Within r²SCAN+rVV10, C12H8N2O7S (Cc, no. 9) is found to have a volume per atom of 10.4 Å³/atom.
Within HSE06 hybrid DFT, C4H14I2CoN2O6 (P2_1/c, no. 14) is found to have a total magnetic moment per atom of 0.10 μB/atom.
Within r2SCAN meta-GGA, AlCuZr (P-62m, no. 189) is found to have a shear elastic modulus of 78.2 GPa, a modulus of elasticity of 196 GPa, a Poisson's ratio of 0.25, a mass per unit volume of 6.10 g/cm^3, a modulus of hydrostatic compression of 132 GPa and a universal anisotropy factor AU of 0.49.
Within r2SCAN meta-GGA, WTi5C6 (C2/m, no. 12) is found to have a bulk modulus B of 286 GPa.